Task: estimate the DFT-r2SCAN result for Mg3CrHf2N6 [C2/m].
Answer: μ_0M_s 0.18 T and DOS spin polarization at EF 99 %

Q: What does r²SCAN and r²SCAN+rVV10 give for Cu3TaTe3Se [R3m] (remark: signs depend on the cell's orientation)?
A: The linear EO (Pockels) coefficient r22 is -1.37 pm/V, the linear EO (Pockels) coefficient r33 is 0.54 pm/V, the linear EO (Pockels) coefficient r51 is -0.36 pm/V and the linear EO (Pockels) coefficient r13 is -0.11 pm/V.